First-principles data

[r2SCAN+rVV10] BaO (100)/Ba2MgWO6 (100): work per unit area to separate the interface into two free surfaces = 2.84 J/m^2, d_min (film–substrate) = 1.97 Å, interface dipole = -2.25 eV
[r2SCAN+rVV10] MgSe2 (100)/Ca4P2O (001): work per unit area to separate the interface into two free surfaces = 0.98 J/m^2, d_min (film–substrate) = 2.29 Å, interface dipole = 1.08 eV
[r2SCAN+rVV10] CuAlSe2 (110)/PbSe (110): work per unit area to separate the interface into two free surfaces = 0.55 J/m^2, d_min (film–substrate) = 2.43 Å, interface dipole = 1.10 eV
[r2SCAN+rVV10] P42/ncm AuI(001) on Fm-3m YN(100): work per unit area to separate the interface into two free surfaces = 0.391 J/m^2, d_min (film–substrate) = 2.96 Å, interface dipole = 0.530 eV